Calculated properties

Crystal & Theory & Remark & S$_{vib}$ at T = 300 K [k_B per atom] & Zero-point energy [meV per atom] \\
\hline
melt-quenched amorphous Al$_{0.48}$La$_{0.23}$B$_{0.16}$Si$_{0.13}$O$_x$N$_y$ (N/(N+O) = 0.31) & r2SCAN+rVV10 & a learned potential made the glass & 1.88 & 91.3 \\
amorphous Si55H45 at 1.650 g/cm³ & r2SCAN+rVV10 & a learned potential made the glass & 1.82 & 126 \\
amorphous Zr64Al17Hf14La5 oxynitride with 38% N & r2SCAN+rVV10 & a learned potential made the glass & 2.25 & 70.7 \\
melt-quenched amorphous Sn$_{0.34}$Ga$_{0.28}$Zn$_{0.26}$Si$_{0.12}$O$_{1.6}$ & r2SCAN+rVV10 & a learned potential made the glass & 2.37 & 72.0 \\
amorphous W56N39Mo5 & r2SCAN & a learned potential made the glass & 3.09 & 55.8 \\
a-Si$_{33}$W$_{67}$ & r2SCAN & a learned potential made the glass & 3.79 & 38.1 \\
melt-quenched amorphous Ga$_{27}$Ge$_5$Se$_{21}$Te$_{47}$ & r2SCAN+rVV10 & a learned potential made the glass & 5.24 & 23.3 \\
melt-quenched amorphous Zn$_{0.69}$In$_{0.2}$Ga$_{0.06}$Si$_{0.05}$O$_{1.18}$ & r2SCAN+rVV10 & a learned potential made the glass & 2.74 & 61.5 \\
melt-quenched amorphous Ge$_{35}$Se$_{30}$Te$_{35}$ & r2SCAN+rVV10 & a learned potential made the glass & 5.23 & 23.9 \\
amorphous Co64Fe19B17 & r2SCAN & a learned potential made the glass; some cells are partly ordered & 3.12 & 46.6 \\
melt-quenched amorphous Ge$_{43}$Se$_{40}$Si$_{17}$ & r2SCAN+rVV10 & a learned potential made the glass & 4.23 & 34.1 \\
melt-quenched amorphous Ge$_{13}$Te$_{87}$ & r2SCAN+rVV10 & a learned potential made the glass & 6.05 & 17.8 \\